At the PET-OMat-S (machine-learned potential) level, AlNb<sub>2</sub>N in #194 shows a unit-cell volume (8 atoms) of 114.1 Å³. According to PET-MAD-S 1.6 (machine-learned potential), Au3Bi in Pmmn (remark: doubtful: it relaxed to a cell whose proportions differ from the given one's by over 8%) has a volume of the unit cell (Z = 2) of 169.1 Å³ and a volume per atom of 21.13 Å³. According to SevenNet-0 (machine-learned potential), LaCO<sub>3</sub>F in #189 has a volume of the unit cell of 228.6 Å³ and a number of atoms in the cell of 18. At the PET-MAD-S 1.6+D3(BJ) (machine-learned potential) level, C<sub>8</sub>H<sub>7</sub>NO<sub>2</sub> in #4 shows a cell volume (Z = 2) of 342.3 Å³. At the DFT-HSE06 level, RuBa<sub>2</sub>LiO<sub>6</sub> in #225 shows a unit cell volume (40 atoms) of 519.3 Å³. According to r2SCAN0, V<sub>5</sub>Ge<sub>3</sub> in #140 has a conventional cell volume (32 atoms) of 467.2 Å³. At the DFT-r2SCAN level, PdAu2Pb2 in R-3m shows a unit-cell volume (hexagonal axes, Z = 3) of 339.9 Å³. At the DFT-PBEsol level, Li<sub>2</sub>CS<sub>3</sub> in #15 shows a unit cell volume of 457.8 Å³ and a number of formula units Z of 4.